Task: estimate the DFT (r2SCAN) result for Tl2SrO2 (R-3m).
Answer: electronic permittivity by r2SCAN 6.39

Task: estimate the DFT (r2SCAN) result for Cu1 Lu1 Pb1 S3 (Cmcm).
Answer: electronic permittivity by r2SCAN 9.03

Task: estimate the DFT (r2SCAN) result for C3 Hf1 N6 Zn1 (P-6c2).
Answer: electronic permittivity by r2SCAN 4.21

Q: What does DFT (r2SCAN) give for O7 P2 Te1 (Cc)?
A: The electronic permittivity by r2SCAN is 3.28.